BiMnO(PO<sub>4</sub>) [P-1, triclinic], at 300 K by r2SCAN+U => phonon frequency below which 50% of the heat is carried 38 cm-1, phonon frequency below which 90% of the heat is carried 157 cm-1
W<sub>3</sub>B<sub>2</sub> [P4/mbm, tetragonal] by r²SCAN => theoretical band gap 0.00 eV
Ra2PbSe3 [Immm] by r2SCAN + spin-orbit coupling => r2SCAN band gap with spin-orbit coupling 1.81 eV
Pd<sub>2</sub>Si [Fm-3m, cubic] by vdW-DF3-opt2 => density of states N(E) averaged over approximately E<sub>F</sub> ± 0.2 eV 0.582 states/eV per atom, mean Fermi velocity ⟨v<sub>F</sub>⟩ 5.530 10⁵ m/s
Sr<sub>2</sub>MgSnO<sub>5</sub> [Cmc2<sub>1</sub>, orthorhombic] by r2SCAN + spin-orbit coupling => r2SCAN band gap with spin-orbit coupling 2.82 eV
IrNiCuAl [Pmmm, orthorhombic] by PET-OMat-S (machine-learned potential) => K<sub>0</sub> 194 GPa
Nd<sub>2</sub>MgSnO<sub>6</sub> [P2<sub>1</sub>/c, monoclinic] by r²SCAN => elastic modulus c<sub>11</sub> 270 GPa, elastic modulus c<sub>12</sub> 114 GPa, elastic modulus c<sub>13</sub> 107 GPa, elastic modulus c<sub>22</sub> 241 GPa, elastic modulus c<sub>23</sub> 110 GPa, elastic modulus c<sub>33</sub> 239 GPa
C<sub>10</sub>H<sub>14</sub>O<sub>5</sub> [P-1, triclinic] by r2SCAN+rVV10 => nearest-neighbour C–H distance 1.08 Å, nearest-neighbour C–O distance 1.22 Å, distance between nearest carbon atoms 1.33 Å
CaGa<sub>2</sub>As<sub>2</sub>O<sub>7</sub> [R32, rhombohedral] by r²SCAN => band gap pressure coefficient -2.7 meV/GPa, theoretical derivative of the band gap with respect to ln V 0.18 eV, theoretical derivative of the smallest direct gap with respect to ln V -0.21 eV, B 67.8 GPa
HgSnAs<sub>2</sub> [I-42d, tetragonal], Sb dopant on a Sn site (Sb<sub>Sn</sub>), 1 in 8 by r²SCAN => theoretical E<sub>LUMO</sub> − E<sub>HOMO</sub> 0.000 eV
C7H8FNO2S [P21/c] by r2SCAN+rVV10 => formation enthalpy -0.34 eV atom⁻¹
Sc<sub>4</sub>Pd<sub>2</sub>CuGa [R-3m, rhombohedral] by r²SCAN => mean Sc Bader volume 11.3 Å^3, mean Pd Bader volume 26.5 Å^3, mean Cu Bader volume 21.5 Å^3, mean Ga Bader volume 23.5 Å^3